DFT results

r2SCAN+U run on ZnNiVO4 (No. 20) finished: C44 = 83.1 GPa, C55 = 88.0 GPa, C66 = 83.4 GPa
r2SCAN+rVV10 and r2SCAN run on TlNbOBr4 (No. 5) finished: C46 = -2.0 GPa
r2SCAN+rVV10 run on VF5 (P212121) finished: C11 = 35.4 GPa, C12 = 6.1 GPa, C13 = 7.5 GPa, C22 = 32.9 GPa, C23 = 7.1 GPa, C33 = 29.6 GPa
r2SCAN+rVV10 and r2SCAN run on ε-gallium telluride finished: C11 = 81.1 GPa, C12 = 21.5 GPa, C13 = 9.5 GPa, C33 = 27.6 GPa, C44 = 9.5 GPa
DFT-r2SCAN run on Y5Ru2Zn (No. 140) finished: C11 = 90.6 GPa, C12 = 52.8 GPa, C13 = 51.1 GPa, C33 = 64.1 GPa, C44 = 23.4 GPa, C66 = 29.0 GPa
r2SCAN+U run on CuCo3(PO4)4 (Pm) finished: C11 = 90.2 GPa, C12 = -7.9 GPa, C13 = 21.0 GPa, C22 = 231 GPa, C23 = -3.5 GPa, C33 = 119 GPa
DFT-r2SCAN run on K2CN2 (C2/m) finished: C11 = 65.2 GPa, C12 = 12.4 GPa, C13 = 27.4 GPa, C22 = 65.3 GPa, C23 = 14.9 GPa, C33 = 71.7 GPa
DFT-r2SCAN run on Ba2PtO3 (Immm) finished: C11 = 132 GPa, C12 = 53.5 GPa, C13 = 67.6 GPa, C22 = 275 GPa, C23 = 43.9 GPa, C33 = 200 GPa
DFT-r2SCAN run on LaScAu4In2 (No. 166) finished: C11 = 144 GPa, C12 = 77.6 GPa, C13 = 74.5 GPa, C33 = 95.5 GPa, C44 = 21.9 GPa, C14 = -12.1 GPa
DFT-r2SCAN run on LaO2 (P-1) finished: C45 = 4.1 GPa, C46 = -9.1 GPa, C56 = -11.1 GPa
DFT-r2SCAN run on Co2MnS4 (No. 74) finished: C44 = 56.2 GPa, C55 = 48.6 GPa, C66 = 39.0 GPa
r2SCAN+U run on Cr2Ti3Nb(PO4)6 (No. 1) finished: C44 = 56.0 GPa, C55 = 48.9 GPa, C66 = 51.9 GPa, C14 = -9.4 GPa, C15 = 14.7 GPa, C16 = 3.9 GPa
r2SCAN+rVV10 run on C22H14N2 (No. 2) finished: C45 = 3.9 GPa, C46 = 0.1 GPa, C56 = 3.8 GPa
DFT-r2SCAN run on Pt3Te2 (No. 15) finished: C44 = 36.2 GPa, C55 = 51.5 GPa, C66 = 56.3 GPa, C15 = 11.4 GPa, C25 = -3.7 GPa, C35 = 17.2 GPa
r2SCAN+U run on AlVO3 (P1) finished: C45 = -0.2 GPa, C46 = -0.7 GPa, C56 = -5.0 GPa
DFT-r2SCAN run on Nd2O2S (P-3m1) finished: C11 = 192 GPa, C12 = 86.6 GPa, C13 = 74.9 GPa, C33 = 182 GPa, C44 = 70.6 GPa, C14 = -0.1 GPa
r2SCAN+rVV10 run on bismuth arsenide (No. 160) finished: C11 = 116 GPa, C12 = 30.5 GPa, C13 = 27.8 GPa, C33 = 46.7 GPa, C44 = 24.1 GPa, C14 = -16.9 GPa
r2SCAN+rVV10 run on C4H10CdCl4F6N2 (No. 15) finished: C44 = 9.5 GPa, C55 = 10.1 GPa, C66 = 6.1 GPa, C15 = 3.8 GPa, C25 = 1.3 GPa, C35 = 1.8 GPa
DFT-r2SCAN run on TbFeGe2 (No. 11) finished: C44 = 45.1 GPa, C55 = 46.0 GPa, C66 = 35.0 GPa, C15 = -11.1 GPa, C25 = 7.9 GPa, C35 = -18.7 GPa
r2SCAN+rVV10 run on C6H6CuN8O4 (No. 14) finished: C46 = 0.1 GPa
DFT-r2SCAN run on V3W6Mo2 (C2/m) finished: C11 = 425 GPa, C12 = 196 GPa, C13 = 214 GPa, C22 = 431 GPa, C23 = 207 GPa, C33 = 423 GPa
DFT-r2SCAN run on Hf3ZrRh2 (No. 99) finished: C11 = 222 GPa, C12 = 128 GPa, C13 = 118 GPa, C33 = 202 GPa, C44 = 72.8 GPa, C66 = 67.1 GPa
DFT-r2SCAN run on Nb4GaC2 (No. 63) finished: C44 = 94.7 GPa, C55 = 148 GPa, C66 = 177 GPa
DFT-r2SCAN run on ScCo2CP (No. 63) finished: C11 = 311 GPa, C12 = 157 GPa, C13 = 123 GPa, C22 = 325 GPa, C23 = 114 GPa, C33 = 404 GPa